DFT results

Q: What does PET-OMat-S (machine-learned potential) give for AuIn2 (space group Fm-3m) (+0.8% biaxial strain in the (001) plane)?
A: The energy relative to the unstrained cell is 0.791 meV/atom and the mean in-plane stress, positive in tension is 0.616 GPa.

Task: estimate the LDA result for Ba$_2$ZrGeO$_6$ (space group No. 38).
Answer: computed band gap 1.92 eV